{"formula": "YSeF", "sg": "P21/m", "xc": "r2SCAN", "shortest Y–F bond length [Å]": 2.27, "shortest Y–Se bond length [Å]": 2.81}
{"formula": "Y3PtZn3", "sg": "Imm2", "xc": "r2SCAN", "shortest Pt–Zn bond length [Å]": 2.53, "first-neighbor distance r(Zn–Zn) [Å]": 2.57, "shortest Y–Pt bond length [Å]": 2.89, "shortest Y–Zn bond length [Å]": 2.98}